K in the Pt matrix (T = 800 K) was studied in r2SCAN, where its solute misfit volume equals 7.232 Å³.